Computed values

r2SCAN+D4 predicts that tetragonal AgI in P4/nmm has a conventional cell volume of 127.2 Å³ and a number of formula units Z of 2.

DFT (PBEsol) gives AgSnGe2Te4 in P2/m a volume of the unit cell (8 atoms) of 209.3 Å³.

PET-OMat-S (machine-learned potential) predicts that Mg2CdZnO4 in P3m1 has a unit cell volume of 107.3 Å³ and a number of formula units Z of 1.

PET-OMat-S+D3(BJ) (machine-learned potential) gives AlGa3Sb2Bi2 in C2 a cell volume V of 488.2 Å³ and a number of formula units Z of 2.

r2SCAN+rVV10 predicts that C9H12N2O5 in C2 has a conventional cell volume of 950.9 Å³ and a number of formula units Z of 4.

r2SCAN meta-GGA gives MoVN2 in Pmm2 a volume of the unit cell (4 atoms) of 37.36 Å³.

r2SCAN meta-GGA predicts that Ni6GaTe2 in Cmmm has a unit cell volume (36 atoms) of 519.8 Å³ and a volume per atom of 14.44 Å³.

r2SCAN meta-GGA predicts that rutile GeO2 in P42/mnm has a unit-cell volume (Z = 2) of 56.08 Å³.